crystal & method & remark & result \\
\hline
vertical BiITe/WSe2 heterostructure of monolayers & r2SCAN+rVV10 & - & binding energy 14.0 meV/Å²; spacing 3.61 Å; interface dipole 0.0130 eV \\
vertical ZnPS3/PtSSe heterostructure of monolayers & r2SCAN+rVV10 & - & binding energy 14.10 meV/Å²; spacing 3.508 Å; interface dipole -0.086 eV \\
vertical PtTeS/WSTe heterostructure of monolayers & r2SCAN+rVV10 & unreliable, as it has next to no gap & binding energy 19.38 meV/Å²; spacing 3.491 Å \\
vertical SnSe2/HfNBr heterostructure of monolayers & r2SCAN+rVV10 & - & binding energy 12.96 meV/Å²; spacing 3.566 Å; interface dipole 0.054 eV \\
vertical In2Se3-tet/Mo0.5W0.5Te2 heterostructure of monolayers & r2SCAN+rVV10 & - & binding energy 14.52 meV/Å²; spacing 3.673 Å; interface dipole 0.036 eV \\
vertical TeO2/MoTe2 heterostructure of monolayers & r2SCAN+rVV10 & - & binding energy 15.93 meV/Å²; spacing 3.356 Å; interface dipole -0.051 eV \\
WSeS on Mo0.25W0.75Se2 & r2SCAN+rVV10 & - & binding energy 17.56 meV/Å²; spacing 3.463 Å; interface dipole 0.032 eV \\
BiTeI on BiOI & r2SCAN+rVV10 & - & binding energy 10.6 meV/Å²; spacing 3.74 Å; interface dipole 0.0228 eV \\
WSe2 on PtSeS & r2SCAN+rVV10 & - & binding energy 16.43 meV/Å²; spacing 3.418 Å; interface dipole -0.176 eV \\
PtTe2 on In2Se3-oct & r2SCAN+rVV10 & unreliable, as it has next to no gap & binding energy 15.0 meV/Å²; spacing 3.53 Å; interface dipole -0.409 eV \\
vertical GaS/SnSe2 heterostructure of monolayers & r2SCAN+rVV10 & - & binding energy 12.46 meV/Å²; spacing 3.512 Å; interface dipole -0.037 eV \\
vertical HfNI/PtSe2 heterostructure of monolayers & r2SCAN+rVV10 & - & binding energy 14.75 meV/Å²; spacing 3.639 Å; interface dipole -0.159 eV \\
BiOCl on PtO2 & r2SCAN+rVV10 & - & binding energy 13.5 meV/Å²; spacing 2.96 Å; interface dipole -0.0302 eV \\
TeO2 on GaS & r2SCAN+rVV10 & - & binding energy 13.82 meV/Å²; spacing 3.134 Å; interface dipole 0.014 eV \\
vertical WSe2/PbBi2Te4 heterostructure of monolayers & r2SCAN+rVV10 & - & binding energy 15.14 meV/Å²; spacing 3.60 Å \\
vertical TiNBr/Mo0.25W0.75Te2 heterostructure of monolayers & r2SCAN+rVV10 & unreliable, as it has next to no gap & binding energy 14.48 meV/Å²; spacing 3.638 Å; interface dipole 0.792 eV \\
HfS2 on MgAl2Se4 & r2SCAN+rVV10 & - & binding energy 12.60 meV/Å²; spacing 3.476 Å; interface dipole 0.089 eV \\
HfNBr on PtSe2 & r2SCAN+rVV10 & - & binding energy 13.63 meV/Å²; spacing 3.546 Å; interface dipole -0.109 eV \\